Compound, Symmetry, System, Theory, Harmonic heat capacity at 298 K by PBEsol [J/(mol K)]
Ta₂Sn, Pnma, element: Sn, "PBEsol, harmonic, at constant volume", 72.0
BaHgO₂, P6₃/mmc, -, "PBEsol, harmonic, at constant volume", 86.8